Computed values

| crystal | space group | theory | calculated band gap with spin-orbit coupling [eV] |
|---|---|---|---|
| RhSnTi | P$\bar{6}$2m | r2SCAN | 0.00 |